Calculated properties

monoclinic SnIn16Se8S15 [Cm] by HSEsol -> unit cell volume (Z = 2) 2394 Å³, volume per atom 29.93 Å³
orthorhombic FeCa2BaO5 [Immm] by hybrid DFT (HSE06) -> unit-cell volume (Z = 2) 241.6 Å³
zinc-blende PbSe by DFT-PBE -> volume of the conventional unit cell 328.6 Å³, number of formula units Z 4
orthorhombic Co2CaSrO5 [Pmmm] by PET-OMat-S (machine-learned potential) -> unit-cell volume (Z = 1) 110.8 Å³, volume per atom 12.32 Å³
MgSn2O5 [Cm] by r2SCAN+rVV10 -> unit cell volume 205.3 Å³, number of formula units Z 2
hexagonal NiTiAs [P-62m] by DFT (r2SCAN) -> conventional cell volume (9 atoms) 123.3 Å³
YCrCo6 [P4/mmm] by DFT-PBEsol (remark: doubtful) -> volume of the unit cell 95.14 Å³, number of formula units Z 1, volume per atom 11.89 Å³
orthorhombic CsCuO3H3 [Cmcm] by r2SCAN+rVV10 -> unit-cell volume (Z = 4) 415.7 Å³
Ga5N4As [Imm2] by hybrid DFT (HSE06) -> volume of the conventional unit cell 263.0 Å³, number of formula units Z 2
LaNi2Ga [P63/mmc] by DFT (LDA) -> conventional cell volume 137.2 Å³, number of formula units Z 2
Cs4CrCl6 [P4/mnc] by r2SCAN+U+rVV10 -> cell volume 770.9 Å³, number of formula units Z 2
monoclinic ordered Ta0.25Nb0.75N [Pm] by DFT-PBE -> volume of the unit cell 104.5 Å³, number of atoms in the cell 8, volume per atom 13.06 Å³
V4MnAl [P4/mmm] by DFT (r2SCAN) -> conventional cell volume (6 atoms) 78.17 Å³
AgSbSe2 [Pnma] by r2SCAN+rVV10 -> unit cell volume 423.7 Å³, number of formula units Z 4
PbNi(SeO3)2 [Cmc21] by r2SCAN+U -> cell volume V (40 atoms) 581.6 Å³
cubic InMnCo2 [Fm-3m] by DFT-PBEsol -> unit-cell volume (16 atoms) 203.8 Å³, volume per atom 12.74 Å³